First-principles data

Crystal; Space group; Theory; Energy above hull [meV/atom]; Cohesive energy [eV/atom]; Density [g/cm³]; Formation energy with spin-orbit coupling [eV/atom]
SrLaAgTe2S; Cmcm; r2SCAN+rVV10; 58; 4.52; 5.88; -1.615